First-principles data

We ran r2SCAN on PrIrGe2 (Immm) and found that its volume of the conventional unit cell is 643.2 Å³ and its number of formula units Z is 8.